| compound | symmetry | system | functional | remark | result |
|---|---|---|---|---|---|
| VPd2 | Immm, No. 71 | uniaxially strained by -1.6% along [001] | PET-MAD-S 1.6 (machine-learned potential) | - | lowest optical phonon at the zone centre (negative if imaginary) 135.0 cm⁻¹ |
| Sr3VPO8 | R3m, No. 160 | - | SevenNet-0 (machine-learned potential) | - | lowest optical phonon at the zone centre (negative if imaginary) -105.9 cm⁻¹ |
| Be3ZnSe4 | P-43m, No. 215 | at 8 GPa | PBEsol | - | lowest optical phonon at the zone centre (negative if imaginary) 94.26 cm⁻¹; mean electronic relative permittivity 6.525; mean lattice thermal conductivity at 300 K 34.53 W/(m K); mean lattice thermal conductivity at 300 K with a single isotope of each element 40.09 W/(m K); long-wavelength refractive index (mean over directions) 2.554; birefringence (extraordinary less ordinary index) 0.000 |
| LuAl2Si2 | P-3m1, No. 164 | +1.6% biaxial strain parallel to (0001) | HSE06 | - | lowest optical phonon at the zone centre (negative if imaginary) 148.8 cm⁻¹ |
| Cd2Hg2SeS3 | C2, No. 5 | - | PET-MAD-S 1.6 (machine-learned potential) | - | lowest optical phonon at the zone centre (negative if imaginary) 24.08 cm⁻¹ |
| CsAlSe3 | Cc, No. 9 | -0.8% biaxial strain parallel to (001) | HSE06 | - | lowest optical phonon at the zone centre (negative if imaginary) 22.64 cm⁻¹ |
| CdHgS2 | R3m | at 3 GPa | Stillinger-Weber (force field) | - | lowest optical phonon at the zone centre (negative if imaginary) 45.00 cm⁻¹ |
| Al3P2As | P3m1, No. 156 | - | PET-OMAD-S (machine-learned potential) | - | lowest optical phonon at the zone centre (negative if imaginary) 70.93 cm⁻¹ |
| K2HfCl4Br2 | I4/m, No. 87 | - | PET-OMAD-S (machine-learned potential) | - | lowest optical phonon at the zone centre (negative if imaginary) 29.29 cm⁻¹ |
| CaMgZnAl | F-43m, No. 216 | at 1.5 GPa | LDA | - | lowest optical phonon at the zone centre (negative if imaginary) 124.7 cm⁻¹ |
| BaSbAsO6 | P312, No. 149 | at 8 GPa | SevenNet-l3i5+D3(BJ) (machine-learned potential) | - | lowest optical phonon at the zone centre (negative if imaginary) 113.3 cm⁻¹ |
| KMg4Sb3 | R-3m, No. 166 | +1% biaxial strain parallel to (0001) | r2SCAN | - | lowest optical phonon at the zone centre (negative if imaginary) 50.12 cm⁻¹ |
| Ca4PbTe5 | I4/mmm, No. 139 | at 1 GPa | r2SCAN | - | lowest optical phonon at the zone centre (negative if imaginary) 29.22 cm⁻¹; mean electronic relative permittivity 8.505; long-wavelength refractive index (mean over directions) 2.916 |
| BiSeO | I4/mmm | at 4 GPa | PBEsol | - | lowest optical phonon at the zone centre (negative if imaginary) 51.60 cm⁻¹ |
| MoTeS4 | P2/m, No. 10 | +3% biaxial (100) strain at constant perpendicular cell length | rVV10 | doubtful: it relaxed to a cell whose proportions differ from the given one's by over 8% | lowest optical phonon at the zone centre (negative if imaginary) 74.31 cm⁻¹ |
| CrN2 | P6_3/mmc, No. 194 | - | PET-OMat-S (machine-learned potential) | - | lowest optical phonon at the zone centre (negative if imaginary) 237.1 cm⁻¹ |
| 3R-GaSe | - | - | PET-MAD-S 1.6+D3(BJ) (machine-learned potential) | - | lowest optical phonon at the zone centre (negative if imaginary) 57.95 cm⁻¹ |
| Ag2GeTeO6 | R3, No. 146 | - | HSE06 | - | lowest optical phonon at the zone centre (negative if imaginary) 77.40 cm⁻¹ |
| ZnTl2SnP4 | I-42m, No. 121 | - | PBEsol | - | lowest optical phonon at the zone centre (negative if imaginary) 50.78 cm⁻¹ |
| ZrSi2CGe2 | Imm2, No. 44 | +1.5% biaxial strain parallel to (100) | r2SCAN | - | lowest optical phonon at the zone centre (negative if imaginary) 58.13 cm⁻¹ |
| Al4S4TeSe | Cm, No. 8 | -1.5% biaxial strain parallel to (100) | r²SCAN+D3(BJ) | - | lowest optical phonon at the zone centre (negative if imaginary) 43.70 cm⁻¹ |
| WFe3 | Pm-3m, No. 221 | - | PBEsol | - | lowest optical phonon at the zone centre (negative if imaginary) 170.3 cm⁻¹ |
| HgCd2S2Se | R3m, No. 160 | fixed HgMg2S2Se cell | r2SCAN | - | lowest optical phonon at the zone centre (negative if imaginary) 13.09 cm⁻¹ |
| GeTe2 | Pbcn | +2.25% shear strain between [100] and [001] | PBEsol | - | lowest optical phonon at the zone centre (negative if imaginary) 16.47 cm⁻¹ |
| CaScLi2Ga2 | P-3m1, No. 164 | - | HSE06 | - | lowest optical phonon at the zone centre (negative if imaginary) 87.91 cm⁻¹ |
| Hf5S3Se5Te2 | P3m1, No. 156 | - | r²SCAN+D3(BJ) | - | lowest optical phonon at the zone centre (negative if imaginary) 11.87 cm⁻¹ |
| MgHgTe2 | Pmn2_1, No. 31 | at 2 GPa | PBEsol | - | lowest optical phonon at the zone centre (negative if imaginary) 16.77 cm⁻¹ |
| Hf2SnGeO8 | Cmm2, No. 35 | - | PET-OMat-S (machine-learned potential) | - | lowest optical phonon at the zone centre (negative if imaginary) 88.37 cm⁻¹; mean lattice thermal conductivity at 300 K 10.49 W/(m K); mean lattice thermal conductivity at 300 K with a single isotope of each element 10.59 W/(m K) |
| In3GaSe3S | R3m, No. 160 | - | SevenNet-l3i5+D3(BJ) (machine-learned potential) | - | lowest optical phonon at the zone centre (negative if imaginary) 17.11 cm⁻¹ |
| Pd5SnGe | P4/mmm, No. 123 | - | MACE-MPA-0 (machine-learned potential) | - | lowest optical phonon at the zone centre (negative if imaginary) 76.86 cm⁻¹ |
| Mg2STe | R3m, No. 160 | shear strain of +3% between the [1-100] and [0001] directions | r2SCAN | - | lowest optical phonon at the zone centre (negative if imaginary) 29.82 cm⁻¹; mean electronic relative permittivity 4.499; long-wavelength refractive index (mean over directions) 2.121 |
| CaTiPt2Sn | I-4m2, No. 119 | - | rev-vdW-DF2 | - | lowest optical phonon at the zone centre (negative if imaginary) 68.96 cm⁻¹ |